First-principles data

formula	symmetry	functional	result
tetragonal CuLaNaTe4	P4/nmm	r2SCAN meta-GGA	conventional cell volume 401.7 Å³; number of atoms in the cell 14
monoclinic Al2Li5	C2/c	PET-OMAD-S (machine-learned potential)	conventional cell volume 466.2 Å³; number of atoms in the cell 28; volume per atom 16.65 Å³
tetragonal Ga3Hg2Cu3Ge4Te16	P-4	HSE06 hybrid DFT	conventional cell volume 885.1 Å³; number of formula units Z 1
orthorhombic SnPd	Cmcm	DFT (PBEsol)	conventional cell volume 148.7 Å³; number of formula units Z 4
Sc2VS4Cl2	I4/mmm	PET-OMat-S (machine-learned potential)	conventional cell volume 515.2 Å³; number of formula units Z 2; volume per atom 28.62 Å³
inverse Heusler GaNiFe2	-	DFT (PBEsol)	conventional cell volume 182.1 Å³; number of formula units Z 4
triclinic TaYBr7Cl	P1	PBE+D3(BJ)	conventional cell volume (Z = 1) 320.2 Å³
tetragonal ZnYAsO	P4/nmm	r2SCAN meta-GGA	conventional cell volume (8 atoms) 137.8 Å³
monoclinic Cd11Hg12BO24	C2/m	r2SCAN meta-GGA	conventional cell volume 1463 Å³; number of formula units Z 2
orthorhombic TlAlIn6La8	Fmm2	PET-MAD-S 1.6 (machine-learned potential)	conventional cell volume 2013 Å³; number of formula units Z 4; volume per atom 31.45 Å³
rhombohedral B6P (boron subphosphide)	R-3m	BLYP	conventional cell volume (hexagonal axes) 375.5 Å³; number of atoms in the cell 42
Hf4Zr6Ir9AuGe2Sb8	Cm	r2SCAN+rVV10	conventional cell volume 1237 Å³; number of atoms in the cell 60